According to r2SCAN meta-GGA, V2WFe4Ga [#47] (remark: doubtful) has a mean W–neighbor distance (8 nearest neighbors) of 2.579 Å.